PBEsol+D3(BJ) run on AlGaSb2 in No. 156 finished: volume of the unit cell = 111.6 Å³, number of formula units Z = 1
r2SCAN+rVV10 run on C10H12N2O2S in No. 2 finished: volume of the unit cell (54 atoms) = 526.5 Å³, volume per atom = 9.750 Å³
LDA run on CuNiSb2 in No. 164 finished: volume of the unit cell (4 atoms) = 69.50 Å³, volume per atom = 17.38 Å³
EAM (force field) run on TiNi in No. 157 (remark: doubtful) finished: volume of the unit cell = 254.7 Å³, number of atoms in the cell = 18
r²SCAN run on ZnNi2TeO6 in R3 finished: volume of the unit cell (hexagonal axes) = 315.3 Å³, number of atoms in the cell = 30
r2SCAN+rVV10 run on MgGe3Zn2O6 in No. 156 finished: volume of the unit cell (12 atoms) = 176.0 Å³
r²SCAN run on rock-salt ScAs finished: volume of the unit cell (Z = 4) = 164.8 Å³
SCAN+rVV10 run on NbVS3Te in P3m1 finished: volume of the unit cell = 121.8 Å³, number of formula units Z = 1
GGA-PBE run on Be2CuNi in No. 225 finished: volume of the unit cell (16 atoms) = 149.6 Å³
GGA-PBEsol run on GaTc2Ti in No. 225 finished: volume of the unit cell = 226.1 Å³, number of formula units Z = 4, volume per atom = 14.13 Å³
r²SCAN run on InCo2Hf2 in No. 71 finished: volume of the unit cell (Z = 2) = 168.9 Å³
r2SCAN+rVV10 run on B-β SnCsI3 finished: volume of the unit cell (10 atoms) = 459.0 Å³
r²SCAN run on Lu2BO3F3 in No. 155 finished: volume of the unit cell (hexagonal axes) = 346.9 Å³, number of formula units Z = 3
MACE-MPA-0 (machine-learned potential) run on YMn6Sn4Ge2 in P6/mmm finished: volume of the unit cell = 220.6 Å³, number of atoms in the cell = 13
r²SCAN run on VTiScN3 in No. 156 finished: volume of the unit cell = 59.28 Å³, number of formula units Z = 1
PBE+D3 run on MgZnF4 in Cmmm finished: volume of the unit cell = 141.7 Å³, number of formula units Z = 2